Computed values

Rb$_3$AuGe$_4$ in Pmmn, #59 was studied in r2SCAN, where its mean Bader charge (Rb) equals 0.77 e, its mean Bader charge (Au) equals -0.75 e and its mean Bader charge (Ge) equals -0.39 e.
Within r2SCAN+rVV10, BaMgAgBi$_2$ in I$\bar{4}$m2, #119 is found to have a mean Bader charge (Ba) of 1.30 e, a mean Bader charge (Mg) of 1.52 e, a mean Bader charge (Ag) of -0.39 e and a mean Bader charge (Bi) of -1.22 e.
ordered In$_{0.5}$Al$_{0.5}$N in Pna2$_1$, #33 was studied in r2SCAN, where its mean Bader charge (In) equals 1.55 e, its mean Bader charge (Al) equals 2.48 e and its mean Bader charge (N) equals -2.01 e.
Within r2SCAN, Cs$_2$Al$_2$O(PO$_4$)$_2$ in P$\bar{1}$, #2 is found to have a mean Bader charge (Cs) of 0.91 e, a mean Bader charge (Al) of 2.59 e, a mean Bader charge (P) of 3.89 e and a mean Bader charge (O) of -1.64 e.
IrAgB in Fdd2, #43 was studied in r2SCAN, where its mean Bader charge (Ir) equals -0.45 e, its mean Bader charge (Ag) equals 0.24 e and its mean Bader charge (B) equals 0.21 e.
Ba24Sr5 in Cm was studied in r2SCAN, where its mean Bader charge (Ba) equals -0.07 e and its mean Bader charge (Sr) equals 0.36 e.
Within r2SCAN, Nb2Cr3Si in R-3m is found to have a mean Bader charge (Nb) of 0.79 e, a mean Bader charge (Cr) of -0.15 e and a mean Bader charge (Si) of -1.12 e.
PrSi in Pnma, #62 was studied in r2SCAN, where its mean Bader charge (Pr) equals 1.25 e and its mean Bader charge (Si) equals -1.25 e.
Within r2SCAN, Sr2PdAg3 in Pmm2 is found to have a mean Bader charge (Sr) of 1.40 e, a mean Bader charge (Pd) of -0.96 e and a mean Bader charge (Ag) of -0.62 e.
Within r2SCAN, TbB$_{12}$ in Fm$\bar{3}$m, #225 is found to have a mean Bader charge (Tb) of 1.77 e and a mean Bader charge (B) of -0.15 e.
BaLa$_2$CoO$_5$ in Immm, #71 was studied in r2SCAN+U, where its mean Bader charge (Ba) equals 1.57 e, its mean Bader charge (La) equals 2.05 e, its mean Bader charge (Co) equals 1.31 e and its mean Bader charge (O) equals -1.39 e.
Within r2SCAN, HgCdGeO$_4$ in Cmcm, #63 is found to have a mean Bader charge (Hg) of 1.05 e, a mean Bader charge (Cd) of 1.39 e, a mean Bader charge (Ge) of 2.42 e and a mean Bader charge (O) of -1.22 e.
Mg$_3$AgBi in P2$_1$/m, #11 was studied in r2SCAN, where its mean Bader charge (Mg) equals 1.42 e, its mean Bader charge (Ag) equals -1.94 e and its mean Bader charge (Bi) equals -2.33 e.
Cs$_2$PoBr$_6$ in Fm$\bar{3}$m, #225 was studied in r2SCAN+rVV10, where its mean Bader charge (Cs) equals 0.86 e, its mean Bader charge (Po) equals 1.64 e and its mean Bader charge (Br) equals -0.56 e.
Within r2SCAN+rVV10, SrLaSe$_2$ in P4/mmm, #123 is found to have a mean Bader charge (Sr) of 1.44 e, a mean Bader charge (La) of 1.60 e and a mean Bader charge (Se) of -1.52 e.
MoCoAs in Pnma, #62 was studied in r2SCAN, where its mean Bader charge (Mo) equals 0.71 e, its mean Bader charge (Co) equals -0.05 e and its mean Bader charge (As) equals -0.66 e.
Ag$_2$Ga$_6$Al in P$\bar{6}$m2, #187 was studied in r2SCAN, where its mean Bader charge (Ag) equals -0.13 e, its mean Bader charge (Ga) equals -0.01 e and its mean Bader charge (Al) equals 0.33 e.
LiSm$_2$IrO$_6$ in P2$_1$/c, #14 was studied in r2SCAN, where its mean Bader charge (Li) equals 0.90 e, its mean Bader charge (Sm) equals 2.21 e, its mean Bader charge (Ir) equals 1.95 e and its mean Bader charge (O) equals -1.21 e.
Within r2SCAN+rVV10, AuS in C2/m, #12 is found to have a mean Bader charge (Au) of 0.27 e and a mean Bader charge (S) of -0.27 e.
Within r2SCAN, SrPdO$_3$ in C222$_1$, #20 is found to have a mean Bader charge (Sr) of 1.65 e, a mean Bader charge (Pd) of 1.43 e and a mean Bader charge (O) of -1.03 e.
Within r2SCAN+rVV10, Sc$_4$NIBr$_4$ in C2/m, #12 is found to have a mean Bader charge (Sc) of 1.51 e, a mean Bader charge (N) of -2.21 e, a mean Bader charge (I) of -0.75 e and a mean Bader charge (Br) of -0.77 e.
Within r2SCAN+rVV10, Fr$_2$CrVS$_4$ in Fddd, #70 is found to have a mean Bader charge (Fr) of 0.84 e, a mean Bader charge (Cr) of 1.19 e, a mean Bader charge (V) of 1.48 e and a mean Bader charge (S) of -1.09 e.
Within r2SCAN, Pt$_{12}$Zn$_3$Ge in P4/mmm, #123 is found to have a mean Bader charge (Pt) of -0.27 e, a mean Bader charge (Zn) of 0.81 e and a mean Bader charge (Ge) of 0.81 e.
Within r2SCAN, PuNi in Cmcm, #63 is found to have a mean Bader charge (Pu) of 0.91 e and a mean Bader charge (Ni) of -0.91 e.
BaHCl in P4/nmm, #129 was studied in r2SCAN, where its mean Bader charge (Ba) equals 1.53 e, its mean Bader charge (H) equals -0.70 e and its mean Bader charge (Cl) equals -0.83 e.
Within r2SCAN+rVV10, RbHgPuS$_3$ in Cmcm, #63 is found to have a mean Bader charge (Rb) of 0.84 e, a mean Bader charge (Hg) of 0.37 e, a mean Bader charge (Pu) of 1.81 e and a mean Bader charge (S) of -1.01 e.
Na$_2$LaAcSe$_4$ in P2/m, #10 was studied in r2SCAN+rVV10, where its mean Bader charge (Na) equals 0.86 e, its mean Bader charge (La) equals 1.85 e, its mean Bader charge (Ac) equals 1.98 e and its mean Bader charge (Se) equals -1.39 e.
Li$_{10}$Zn$_3$Ge$_4$O$_{16}$ in P1, #1 was studied in r2SCAN, where its mean Bader charge (Li) equals 0.89 e, its mean Bader charge (Zn) equals 1.30 e, its mean Bader charge (Ge) equals 2.43 e and its mean Bader charge (O) equals -1.41 e.
ZnCrO$_4$ in P2$_1$/c, #14 was studied in r2SCAN, where its mean Bader charge (Zn) equals 1.47 e, its mean Bader charge (Cr) equals 2.23 e and its mean Bader charge (O) equals -0.93 e.
Within r2SCAN, FrLiCdO2 in C2/m is found to have a mean Bader charge (Fr) of 0.80 e, a mean Bader charge (Li) of 0.89 e, a mean Bader charge (Cd) of 1.07 e and a mean Bader charge (O) of -1.38 e.
AgBi$_3$O$_6$ in P2$_1$/c, #14 was studied in r2SCAN, where its mean Bader charge (Ag) equals 0.71 e, its mean Bader charge (Bi) equals 2.13 e and its mean Bader charge (O) equals -1.18 e.
Within r2SCAN+rVV10, C$_3$H$_{10}$N$_{10}$O$_2$ in P$\bar{1}$, #2 is found to have a mean Bader charge (C) of 1.21 e, a mean Bader charge (H) of 0.36 e, a mean Bader charge (O) of -0.59 e and a mean Bader charge (N) of -0.61 e.